Simulation summary

RbTlThBr6 (P-31c, #163) was studied in r²SCAN+rVV10, where its calculated least direct gap equals 3.89 eV and its calculated band gap with spin-orbit coupling equals 3.71 eV.